Computed values

compound & symmetry & method & remark & net moment [μB/formula unit] \\
\hline
Sc3GaO6 & Ia-3 & HSE & - & 0.00 \\
AcCu8In7O16 & Cmcm & HSE & - & 0.00 \\
Ba2AuAl & P21/m & r²SCAN & - & 0.00 \\
TlWOCl4 & C2/m & r2SCAN+U+rVV10 & - & 0.00 \\
YIrB2 & Pnma & r²SCAN & - & 0.00 \\
CoNiPt2 & Pmm2 & BEEF-vdW & another spin order may be lower & 3.28 \\
RbY2AsTe2 & P-3m1 & r2SCAN+rVV10 & - & 0.00 \\
Ca4ZrTiNb2O12 & P-1 & r²SCAN & - & 1.97 \\